r²SCAN run on Co1 Cu2 O5(10-1) [C2/c, monoclinic] (remark: on (10−1), next to O) finished: DFT-r2SCAN energy of side-by-side H2 dissociation products = -3.59 eV